DFT results

| formula | space group | theory | remark | result |
|---|---|---|---|---|
| AuFeSi₂ | #31 | GGA-PBE | another spin order may be lower | net magnetic moment 0.95 μB per formula unit |
| URh2Si2 | P4/nmm | r²SCAN | - | total magnetization 0.00 μB per formula unit |
| KLuO₁₂Pb₅ | #12 | r2SCAN+rVV10 | - | magnetic moment 0.00 μB per formula unit |
| B2 CoGa | - | GGA-PBEsol | - | net magnetic moment 0.00 μB per formula unit |
| CoGeIrMn | #216 | WC | - | magnetic moment 5.00 μB per formula unit |
| BaPt5 | P6/mmm | HSE06 | - | net magnetic moment per f.u. 0.00 μ_B |
| H₂Pt₄Si | #139 | r²SCAN | - | total spin moment per formula unit 0.00 μB |
| Zr7C2 | R3m | r²SCAN | - | net magnetic moment 0.00 μB/formula unit |